According to DFT (PBEsol), Sn4Ru6Pd (#156) (remark: another spin order may be lower) has a magnetic moment per formula unit of 1.23 μB.
According to r²SCAN+rVV10, FeLaC (#69) has a magnetic moment per formula unit of 0.00 μB.